Simulation summary

When hexagonal V4HfS8 (P6_3/mmc, no. 194) is calculated with r2SCAN, the phonon entropy at 50 K is 17 J/(mol K), the phonon entropy at 100 K is 69 J/(mol K), the phonon entropy at 200 K is 196 J/(mol K), the phonon entropy at 298 K is 300 J/(mol K), the phonon entropy at 600 K is 510 J/(mol K) and the phonon entropy at 1000 K is 671 J/(mol K).
We ran r2SCAN+rVV10 on hexagonal SnKSb (P6_3mc, no. 186) and found that its phonon entropy at 50 K is 27.3 J/(mol K), its phonon entropy at 100 K is 62.4 J/(mol K), its phonon entropy at 200 K is 108.6 J/(mol K), its phonon entropy at 298 K is 137.4 J/(mol K), its phonon entropy at 600 K is 189.0 J/(mol K) and its phonon entropy at 1000 K is 227.1 J/(mol K).
When orthorhombic TaCuRb2S4 (Fddd, no. 70) is calculated with r2SCAN+rVV10, the phonon entropy at 50 K is 52.8 J/(mol K), the phonon entropy at 100 K is 125.6 J/(mol K), the phonon entropy at 200 K is 229.6 J/(mol K), the phonon entropy at 298 K is 300.0 J/(mol K), the phonon entropy at 600 K is 433.6 J/(mol K) and the phonon entropy at 1000 K is 534.4 J/(mol K).
When hexagonal KPuO5C (P6_3/mmc, no. 194) is calculated with r2SCAN, the phonon entropy at 50 K is 20.8 J/(mol K), the phonon entropy at 100 K is 60.8 J/(mol K), the phonon entropy at 200 K is 130.4 J/(mol K), the phonon entropy at 298 K is 182.4 J/(mol K), the phonon entropy at 600 K is 292.0 J/(mol K) and the phonon entropy at 1000 K is 384.8 J/(mol K).
When hexagonal CuEuAs (P6_3/mmc, no. 194) is calculated with r2SCAN, the phonon entropy at 50 K is 15.6 J/(mol K), the phonon entropy at 100 K is 46.5 J/(mol K), the phonon entropy at 200 K is 90.6 J/(mol K), the phonon entropy at 298 K is 118.8 J/(mol K), the phonon entropy at 600 K is 170.1 J/(mol K) and the phonon entropy at 1000 K is 208.2 J/(mol K).
We ran r2SCAN on Ti3O (P-31c) and found that its phonon entropy at 50 K is 2.4 J/(mol K), its phonon entropy at 100 K is 15.2 J/(mol K), its phonon entropy at 200 K is 51.2 J/(mol K), its phonon entropy at 298 K is 81.6 J/(mol K), its phonon entropy at 600 K is 145.2 J/(mol K) and its phonon entropy at 1000 K is 194.4 J/(mol K).
When Ag2GaAlS4 (I-4) is calculated with r2SCAN, the phonon entropy at 50 K is 44.8 J/(mol K), the phonon entropy at 100 K is 101.6 J/(mol K), the phonon entropy at 200 K is 194.4 J/(mol K), the phonon entropy at 298 K is 261.6 J/(mol K), the phonon entropy at 600 K is 392.8 J/(mol K) and the phonon entropy at 1000 K is 492.8 J/(mol K).
We ran r2SCAN on ZrCoSn (P-62m) and found that its phonon entropy at 50 K is 7.8 J/(mol K), its phonon entropy at 100 K is 31.2 J/(mol K), its phonon entropy at 200 K is 71.7 J/(mol K), its phonon entropy at 298 K is 99.0 J/(mol K), its phonon entropy at 600 K is 149.7 J/(mol K) and its phonon entropy at 1000 K is 187.8 J/(mol K).
When triclinic Fe9O10 (P-1, no. 2) is calculated with r2SCAN+U, the phonon entropy at 50 K is 17 J/(mol K), the phonon entropy at 100 K is 84 J/(mol K), the phonon entropy at 200 K is 251 J/(mol K), the phonon entropy at 298 K is 395 J/(mol K), the phonon entropy at 600 K is 692 J/(mol K) and the phonon entropy at 1000 K is 927 J/(mol K).
When monoclinic FeSrSbO5 (C2/c, no. 15) is calculated with r2SCAN+U, the phonon entropy at 50 K is 12.0 J/(mol K), the phonon entropy at 100 K is 42.4 J/(mol K), the phonon entropy at 200 K is 106.4 J/(mol K), the phonon entropy at 298 K is 161.6 J/(mol K), the phonon entropy at 600 K is 281.6 J/(mol K) and the phonon entropy at 1000 K is 378.4 J/(mol K).
We ran r2SCAN on double perovskite MgLa2GeO6 and found that its phonon entropy at 50 K is 14 J/(mol K), its phonon entropy at 100 K is 52 J/(mol K), its phonon entropy at 200 K is 133 J/(mol K), its phonon entropy at 298 K is 203 J/(mol K), its phonon entropy at 600 K is 355 J/(mol K) and its phonon entropy at 1000 K is 477 J/(mol K).
When orthorhombic AlHf3N (Cmcm, no. 63) is calculated with r2SCAN, the phonon entropy at 50 K is 12.5 J/(mol K), the phonon entropy at 100 K is 45.5 J/(mol K), the phonon entropy at 200 K is 101.5 J/(mol K), the phonon entropy at 298 K is 142.5 J/(mol K), the phonon entropy at 600 K is 223.5 J/(mol K) and the phonon entropy at 1000 K is 286.0 J/(mol K).
We ran r2SCAN+U on rutile NiF2 and found that its phonon entropy at 50 K is 3.0 J/(mol K), its phonon entropy at 100 K is 14.1 J/(mol K), its phonon entropy at 200 K is 41.4 J/(mol K), its phonon entropy at 298 K is 64.5 J/(mol K), its phonon entropy at 600 K is 111.9 J/(mol K) and its phonon entropy at 1000 K is 148.8 J/(mol K). Experiment gives it a standard entropy of 73.7 J/(mol K) (298 K).
When orthorhombic TiLiK2As2 (Ibam, no. 72) is calculated with r2SCAN+rVV10, the phonon entropy at 50 K is 22.2 J/(mol K), the phonon entropy at 100 K is 70.8 J/(mol K), the phonon entropy at 200 K is 149.4 J/(mol K), the phonon entropy at 298 K is 203.4 J/(mol K), the phonon entropy at 600 K is 304.2 J/(mol K) and the phonon entropy at 1000 K is 379.8 J/(mol K).
We ran r2SCAN+rVV10 on triclinic NaClO2·3H2O (P-1, no. 2) and found that its phonon entropy at 50 K is 23 J/(mol K), its phonon entropy at 100 K is 70 J/(mol K), its phonon entropy at 200 K is 152 J/(mol K), its phonon entropy at 298 K is 218 J/(mol K), its phonon entropy at 600 K is 364 J/(mol K) and its phonon entropy at 1000 K is 493 J/(mol K).
When monoclinic VSc2Te4 (Cm, no. 8) is calculated with r2SCAN+rVV10, the phonon entropy at 50 K is 35.0 J/(mol K), the phonon entropy at 100 K is 100.8 J/(mol K), the phonon entropy at 200 K is 200.2 J/(mol K), the phonon entropy at 298 K is 265.3 J/(mol K), the phonon entropy at 600 K is 384.3 J/(mol K) and the phonon entropy at 1000 K is 473.2 J/(mol K).
When BaCaGa4O8 (Imm2) is calculated with r2SCAN, the phonon entropy at 50 K is 25 J/(mol K), the phonon entropy at 100 K is 87 J/(mol K), the phonon entropy at 200 K is 206 J/(mol K), the phonon entropy at 298 K is 304 J/(mol K), the phonon entropy at 600 K is 514 J/(mol K) and the phonon entropy at 1000 K is 683 J/(mol K).
We ran r2SCAN+U on rhombohedral GaNiBi2O6 (R3, no. 146) and found that its phonon entropy at 50 K is 20 J/(mol K), its phonon entropy at 100 K is 64 J/(mol K), its phonon entropy at 200 K is 155 J/(mol K), its phonon entropy at 298 K is 231 J/(mol K), its phonon entropy at 600 K is 388 J/(mol K) and its phonon entropy at 1000 K is 511 J/(mol K).
We ran r2SCAN+rVV10 on monoclinic Zn2Ba2P3 (C2/m, no. 12) and found that its phonon entropy at 50 K is 30.8 J/(mol K), its phonon entropy at 100 K is 90.3 J/(mol K), its phonon entropy at 200 K is 183.4 J/(mol K), its phonon entropy at 298 K is 247.1 J/(mol K), its phonon entropy at 600 K is 364.7 J/(mol K) and its phonon entropy at 1000 K is 452.9 J/(mol K).
We ran r2SCAN on cubic SnCr4S8 (F-43m, no. 216) and found that its phonon entropy at 50 K is 21 J/(mol K), its phonon entropy at 100 K is 82 J/(mol K), its phonon entropy at 200 K is 218 J/(mol K), its phonon entropy at 298 K is 325 J/(mol K), its phonon entropy at 600 K is 537 J/(mol K) and its phonon entropy at 1000 K is 699 J/(mol K).
When GaAlBi2 (R3m) is calculated with r2SCAN+rVV10, the phonon entropy at 50 K is 34.4 J/(mol K), the phonon entropy at 100 K is 73.2 J/(mol K), the phonon entropy at 200 K is 128.4 J/(mol K), the phonon entropy at 298 K is 165.2 J/(mol K), the phonon entropy at 600 K is 232.8 J/(mol K) and the phonon entropy at 1000 K is 283.2 J/(mol K).
We ran r2SCAN on Ni16V6Si7 G-phase and found that its phonon entropy at 50 K is 29 J/(mol K), its phonon entropy at 100 K is 168 J/(mol K), its phonon entropy at 200 K is 481 J/(mol K), its phonon entropy at 298 K is 722 J/(mol K), its phonon entropy at 600 K is 1195 J/(mol K) and its phonon entropy at 1000 K is 1557 J/(mol K).
When monoclinic MnSrOSe (P2_1/m, no. 11) is calculated with r2SCAN, the phonon entropy at 50 K is 16.8 J/(mol K), the phonon entropy at 100 K is 47.2 J/(mol K), the phonon entropy at 200 K is 96.0 J/(mol K), the phonon entropy at 298 K is 130.4 J/(mol K), the phonon entropy at 600 K is 196.0 J/(mol K) and the phonon entropy at 1000 K is 246.0 J/(mol K).
When orthorhombic Y7LaO12 (I2_12_12_1, no. 24) is calculated with r2SCAN, the phonon entropy at 50 K is 20 J/(mol K), the phonon entropy at 100 K is 90 J/(mol K), the phonon entropy at 200 K is 262 J/(mol K), the phonon entropy at 298 K is 410 J/(mol K), the phonon entropy at 600 K is 722 J/(mol K) and the phonon entropy at 1000 K is 968 J/(mol K).